Simulation summary

[r2SCAN+rVV10] Sc2ZrNiAu2Al3 (Amm2): unit cell volume = 312.6 Å³, number of formula units Z = 2
[r2SCAN meta-GGA] Li3GaGeO5 (Pna2_1): volume of the unit cell (40 atoms) = 424.0 Å³
[Stillinger-Weber (force field)] Cd2HgZnSe4 (P3m1): volume of the unit cell = 211.4 Å³, number of formula units Z = 1
[HSE06 hybrid DFT] Sc2CuAgSn2S6 (Cm): unit-cell volume (Z = 2) = 528.1 Å³, volume per atom = 22.00 Å³
[DFT (PBE)] Mn2SeSO8 (Amm2): volume of the conventional unit cell = 317.6 Å³, number of atoms in the cell = 24
[TM] In2GaAl2N5 (I-4m2): volume of the conventional unit cell (20 atoms) = 250.3 Å³, volume per atom = 12.52 Å³
[DFT (PBEsol)] EuPbSeTe (R3m): unit-cell volume (hexagonal axes, Z = 3) = 368.2 Å³
[DFT-LDA] Mn2HfTiO6 (R3): volume of the unit cell (hexagonal axes, 30 atoms) = 317.6 Å³